First-principles data

compound & space group & case & theory & remark & result \\
\hline
Zr2SbP & P63/mmc & - & r²SCAN & - & abs(CQ) for Sb 65.7 MHz; highest Sb NQR frequency 19.7 MHz; electric field gradient Vzz at P 0.49 ×10²¹ V/m²; electric field gradient asymmetry η at the phosphorus nucleus 0.00 \\
C2H6TeI2 & C2/c & - & r²SCAN+rVV10 & - & ratio of bulk to shear moduli (K/G) 2.56; longitudinal sound velocity vL 2.02 km s⁻¹; S-wave velocity VS 1.02 km s⁻¹; mean acoustic wave velocity 1.14 km s⁻¹; TD 130 K; minimum lattice contribution to the thermal conductivity 0.33 W/(m·K) \\
tetragonal Mg2SnSiAs4 & I-4 & free carriers (electrons) & r²SCAN with spin–orbit coupling & - & peak τ-scaled power factor σS²/τ at 300 K under the constraint abs(S) ≥ 100 μV K⁻¹ 8.4 ×10¹⁰ W/(m K² s); peak τ-scaled power factor σS²/τ at 600 K under the constraint abs(S) ≥ 100 μV K⁻¹ 35 ×10¹⁰ W/(m K² s) \\
cubic CuPd2O4 & Fd-3m & - & r²SCAN+U & - & copper 3d occupation number per atom 9.6; DOS-weighted average of E − EF over occupied Cu 3d states -2.42 eV; palladium 4d occupation number per atom 8.1; DOS-weighted average of E − EF over occupied Pd 4d states -4.61 eV; oxygen 2p occupation number per atom 4.9; DOS-weighted average of E − EF over occupied O 2p states -5.49 eV \\
SrAg2Se2 & C2/c & - & r²SCAN & doubtful: it includes the strain energy of another functional's geometry & ΔEf -0.96 eV atom⁻¹ \\
BaGeSi & Pmmm & - & r²SCAN & - & shear modulus μ 21.7 GPa; elastic modulus (E) 54.6 GPa; Poisson ratio (ν) 0.26; ρ 4.68 g/cc; bulk modulus 33.4 GPa; universal elastic anisotropy index 1.5 \\
Na3Sb(10-10) on a SrCaSn(100) substrate & - & - & r²SCAN+rVV10 & - & work of separation W_sep 0.780 J m⁻²; shortest interatomic distance across the interface 3.09 Å; interface dipole -0.303 eV \\
triclinic TlIn2TiI6 & P1 & - & r²SCAN+U+rVV10 shifted to the HSE06 gap & - & n∞ 2.38; electronic dielectric constant 5.67; refractive index at 589 nm 2.61; birefringence in the long-wavelength limit 0.166; double refraction for 589 nm light 0.201; threshold energy for direct absorption of 1 per micrometer 1.89 eV \\
cubic HfGa12 & Im-3 & - & r²SCAN & - & shortest Ga–Ga bond length 2.78 Å; nearest-neighbour bond length d(Hf–Ga) 2.85 Å \\
monoclinic NaCaGeTeSe2 & C2/m & - & r²SCAN+rVV10 & - & ΔEf -1.18 eV atom⁻¹ \\
monoclinic NaGeH & P21/m & - & HSE06 & - & calculated smallest valence-to-conduction band separation at the same k-point 0.63 eV; calculated electronic band gap Eg with SOC included 0.56 eV \\
tetragonal MnCoPd2Cu8 & I4mm & - & HSE06 & - & calculated VBM–CBM gap 0.00 eV \\
trigonal NaAgSc2O4 & P-3m1 & (01-12)-oriented surface, against: InP & r²SCAN+rVV10 & - & VBM depth below vacuum (semi-local functional) 5.14 eV; surface electron affinity (semilocal DFT) 1.94 eV \\
BiInO3(110)/CaSe(100) stack & - & - & r²SCAN+rVV10 with HSE06 band edges & - & valence-band edge of BiInO3 above that of CaSe -1.19 eV \\
orthorhombic Cs2PdS2 & Immm & - & HSE06 & - & a-axis length 3.707 Å; b-axis length 7.579 Å; unit-cell parameter c 10.46 Å; ρ 4.931 g/cc; average nearest-neighbor distance 2.851 Å \\
hexagonal AuPb & P63/mmc & - & HISS+SOC & - & calculated VBM–CBM gap 0.00 eV \\
orthorhombic platinum diphosphide & Pnnm & - & r²SCAN & - & Pt-projected mean phonon frequency 157 cm-1; P-projected mean phonon frequency 371 cm-1 \\
amorphous lanthanum-oxygen (40 at.% La and 60 at.% O) & - & point defect Pt_i, site-averaged & r²SCAN & the same calculation in HSE06 failed its lab check; a learned potential made the glass & transition level (0/2+) above Ev 1.41 eV \\
orthorhombic Y3Pt3Al & Cmcm & - & r²SCAN & - & nearest-neighbour bond length d(Pt–Al) 2.50 Å; shortest Pt–Pt bond length 2.88 Å; nearest-neighbour bond length d(Y–Pt) 2.89 Å \\
orthorhombic La2Ag4Al5 & Immm & - & r²SCAN & - & atomic volume 21.2 Å³ per atom \\
cubic SmRh3C & Pm-3m & (110)-oriented surface, half a layer of Rh termination above SmRhC & r²SCAN & - & surface relaxation Δz of the outer Rh atoms (relative to the slab center, outward positive) -0.23 Å \\
monoclinic KAgSrCl4 & P21/m & - & r²SCAN+rVV10 & - & nearest-neighbour bond length d(Ag–Cl) 2.45 Å; nearest-neighbour bond length d(Sr–Cl) 2.90 Å; nearest-neighbour bond length d(K–Cl) 3.00 Å \\
Ca5Mg2Ga & Pbam & - & r²SCAN & - & hyperbolic bandwidth 0.00 eV; mean imaginary part of the interband dielectric function from 800 to 2500 nm 38 \\
cubic Sr2LuUO6 & Fm-3m & - & HSE06 & - & calculated VBM–CBM gap 3.74 eV \\